formula	symmetry	method	result
Sn4SF6	R3	rev-vdW-DF2	volume 19.5 Å³ per atom
YLu3Ni4Sb4	P-43m	PET-OMAD-S (machine-learned potential)	transverse speed of sound in a polycrystal 2.441 km/s; elastic Debye temperature 297.9 K
Li3B2O4F	P-1	r2SCAN	net magnetic moment 0.00 μB per atom
CaSnAs	Pnma	r2SCAN	computed band gap 0.00 eV
NaTl-type LiGa	-	PBE	mean Fermi velocity 6.154 10⁵ m/s
Sc2CO	I41/amd	HSE06+D3	volume 11.5 Å³ per atom
ordered Na2.5Li0.5Sn	I-42d	r2SCAN, from the optical spectrum	plasma energy of the free electrons 2.96 eV
ordered Hf0.5Ti0.5N	P4/mmm	BLYP	computed band gap 0.00 eV